Calculated properties

DFT (LDA) predicts that trigonal Te (P3221, No. 154) has a unit-cell volume of 96.37 Å³ and a number of atoms in the cell of 3.

PET-MAD-S 1.6 (machine-learned potential) predicts that Ag2Pt3 (P-3m1, No. 164) has a unit-cell volume (Z = 1) of 79.96 Å³.